First-principles data

- CdI2-type vanadium diiodide, +3% [1-100] uniaxial strain: rVV10 wavenumber of the lowest-lying optical phonon at the Brillouin zone centre (negative if imaginary) 86.25 cm⁻¹
- lithium orthovanadate [I-42m, tetragonal]: AM05 wavenumber of the lowest-lying optical phonon at the Brillouin zone centre (negative if imaginary) 233.5 cm⁻¹
- Zr2AuCu [Cmmm, orthorhombic]: DFT-PBEsol wavenumber of the lowest-lying optical phonon at the Brillouin zone centre (negative if imaginary) 61.87 cm⁻¹
- AuZrPO5 [C2/c, monoclinic]: SevenNet-l3i5 (machine-learned potential) wavenumber of the lowest-lying optical phonon at the Brillouin zone centre (negative if imaginary) -102.6 cm⁻¹